| Crystal | Space group | Method | Unit cell volume [Å³] | Number of formula units Z |
|---|---|---|---|---|
| Fr2PdPtO4 | Amm2 | GGA-PBEsol | 399.6 | 2 |